r²SCAN run on HfRu3Ga2 in P-3m1 finished: K0 = 220 GPa
PET-MAD-S 1.6 (machine-learned potential) run on Pb2CdSnSe4 in R3m finished: K0 = 52 GPa
r²SCAN run on calcium selenogallate in Cccm finished: K0 = 37 GPa
r²SCAN run on AgSn12Si16P3 in P1 finished: K0 = 66 GPa
r2SCAN+rVV10 run on KMg2BiSe in P2/m finished: K0 = 28 GPa
r2SCAN+U run on MgTi2Si4O12 in P1 finished: K0 = 129 GPa
PET-OMAD-S (machine-learned potential) run on GaAl2As2Sb in I-4m2 finished: K0 = 59 GPa
r²SCAN run on Ti2TaP in Cmcm finished: K0 = 182 GPa
r²SCAN run on SmNi4Si in Cmmm finished: K0 = 164 GPa
PBEsol run on Cd4BeTe5 in Imm2 finished: K0 = 44 GPa
MACE-MPA-0 (machine-learned potential) run on ScSbO4 in P2_1/c finished: K0 = 167 GPa
MACE-MPA-0 (machine-learned potential) run on CuBa2Fe2N3 in C2/c finished: K0 = 62 GPa
r²SCAN run on Ca2CuGeSi2 in Fmmm finished: K0 = 70 GPa
r²SCAN run on Zr3AlC4 in Pm-3m finished: K0 = 213 GPa
PBEsol run on Li3Zn in Fm-3m finished: K0 = 25 GPa
r²SCAN run on MgGa2O4 in R3m finished: K0 = 187 GPa [experiment: MgGa2O4 (spinel, Fd-3m): bulk modulus = 192 GPa (single crystal, 298 K, calculated from measured stiffnesses)]